r2SCAN+rVV10 run on CsCu3S4 (P6/mmm) finished: E_form = -0.43 eV per atom
DFT (r2SCAN) run on antiperovskite Sc3SnC finished: ⟨ε2^inter⟩ (λ = 800–2500 nm) = 6.9, volume-normalized absorption cross-section of a small spherical particle in water, averaged over λ = 700–1350 nm = 3.1 μm² per μm³, volume-normalized absorption cross-section of a small spherical particle in water, averaged over λ = 400–700 nm = 11.7 μm² per μm³
MACE-MPA-0 (machine-learned potential) run on monoclinic Mg3Cu5O8 (Pm) finished: bulk modulus K = 120 GPa
MACE-MPA-0 (machine-learned potential) run on cubic LiPdGa2 (Fm-3m), Ge_Ga center, substitution level 1/16 finished: energy of substitution = 0.42 eV
hybrid DFT (HSE06) run on dolomite-type MgSn(BO3)2 finished: calculated VBM–CBM gap = 5.84 eV
r2SCAN+U+rVV10 run on tetragonal NaCrO2 (I4_1/amd) finished: E_form = -2.06 eV per atom [lab value: NaCrO2 (R-3m): formation enthalpy = -875.3 kJ/mol (298 K)]
DFT (r2SCAN) run on monoclinic Ti3O5 (C2/m) finished: D_calc = 4.36 g/cm³, energy relative to the most stable decomposition products = 21 meV/atom, cohesion energy = 6.74 eV per atom, electronic DOS g(EF) = 0.37 per eV per atom [lab value: Ti3O5 (monoclinic, C2/m): density = 4.24 g/cm³ (theoretical density), cohesive energy = 6.5978 eV per atom (0 K)]
PBE+D3(BJ) run on hexagonal MoSTe (P6_3mc), two-dimensional (2D) nanosheet, 2-layer slab finished: cleavage energy Ecl = 0.81 J m⁻²